First-principles data

## SiP<sub>2</sub>O<sub>7</sub> (silicon pyrophosphate) (No. 176), oxygen-site chlorine (Cl<sub>O</sub>), site 12i at 0.06 0.33 0.09
r²SCAN with HSE06 band edges results
(1-/1+) level relative to the valence band maximum: 4.80 eV
(1-/1+) level's depth below the conduction band minimum: 3.38 eV

## C<sub>2</sub>Cs<sub>2</sub>Pt (No. 164), carbon monovacancy (V<sub>C</sub>)
DD-RSH-CAM results
(1+/2+) level relative to the valence band maximum: 0.27 eV
(1+/2+) level's depth below the conduction band minimum: 2.28 eV
(0/1+) level relative to the valence band maximum: 1.14 eV
(0/1+) level's depth below the conduction band minimum: 1.41 eV
(1-/0) level relative to the valence band maximum: 2.50 eV
(1-/0) level's depth below the conduction band minimum: 0.05 eV

## P<sub>14</sub>SnZn (No. 62), phosphorus-site sulfur (S<sub>P</sub>), site 8d at 0.14 0.05 0.12
DD-RSH-CAM results
(0/1+) level relative to the valence band maximum: 1.49 eV
(0/1+) level's depth below the conduction band minimum: 0.40 eV
(1-/0) level relative to the valence band maximum: 1.51 eV
(1-/0) level's depth below the conduction band minimum: 0.37 eV

## Ge<sub>3</sub>Mg<sub>2</sub>O<sub>8</sub> (No. 12), interstitial hydrogen (H<sub>i</sub>)
DD-RSH-CAM results
remark: further charges may be stable
(1-/1+) level relative to the valence band maximum: 6.39 eV
(1-/1+) level's depth below the conduction band minimum: 0.82 eV

## Bi<sub>2</sub>O<sub>3</sub> (bismuth oxide) (No. 14), bismuth-site lead (Pb<sub>Bi</sub>), site 4e at 0.21 0.59 0.07
HSE06 hybrid DFT results
(1-/1+) level relative to the valence band maximum: 0.62 eV
(1-/1+) level's depth below the conduction band minimum: 2.72 eV

## ilmenite-type MgGeO3 (R-3), Li on Mg's site
DD-RSH-CAM results
remark: further charges may be stable
(1-/0) level relative to the valence band maximum: 2.35 eV
(1-/0) level's depth below the conduction band minimum: 5.33 eV

## Ba<sub>4</sub>N<sub>4</sub>Ti (No. 2), nitrogen-site carbon (C<sub>N</sub>), site 2i at 0.08 0.64 0.14
r²SCAN with HSE06 band edges results
(2+/3+) level relative to the valence band maximum: 0.44 eV
(2+/3+) level's depth below the conduction band minimum: 1.23 eV
(1-/0) level relative to the valence band maximum: 0.98 eV
(1-/0) level's depth below the conduction band minimum: 0.69 eV

## O<sub>12</sub>WY<sub>6</sub> (No. 148), oxygen-site carbon (C<sub>O</sub>), site 18f at 0.04 0.18 0.89
HSE06 hybrid DFT results
remark: further charges may be stable
(3+/4+) level relative to the valence band maximum: 2.77 eV
(3+/4+) level's depth below the conduction band minimum: 1.76 eV
(2-/3+) level relative to the valence band maximum: 2.84 eV
(2-/3+) level's depth below the conduction band minimum: 1.70 eV

## MgBe2S3 (Cc), interstitial H
DD-RSH-CAM results
(1-/1+) level relative to the valence band maximum: 2.81 eV
(1-/1+) level's depth below the conduction band minimum: 2.06 eV

## a-HfO (atomic ratio Hf:O = 33.3:66.7), oxygen monovacancy (V<sub>O</sub>), mean over sites
HSE06 hybrid DFT results
remark: this method failed its lab check; a learned potential made the glass
(1+/2+) level relative to the valence band maximum: 4.46 eV
(1+/2+) level's depth below the conduction band minimum: 1.15 eV
(0/1+) level relative to the valence band maximum: 4.19 eV
(0/1+) level's depth below the conduction band minimum: 1.43 eV
(1-/0) level relative to the valence band maximum: 4.97 eV
(1-/0) level's depth below the conduction band minimum: 0.65 eV

## ZrS<sub>3</sub> (zirconium trisulfide) (No. 63), sulfur-site bromine (Br<sub>S</sub>), site 4c at 0 0.72 0.25
r²SCAN+rVV10 with HSE06 band edges results
(1-/1+) level relative to the valence band maximum: 1.45 eV
(1-/1+) level's depth below the conduction band minimum: 0.37 eV

## AgMoO<sub>6</sub>P (No. 14), oxygen-site nitrogen (N<sub>O</sub>), site 4e at 0.04 0.16 0.76
HSE06 hybrid DFT results
(1-/0) level relative to the valence band maximum: 1.21 eV
(1-/0) level's depth below the conduction band minimum: 2.15 eV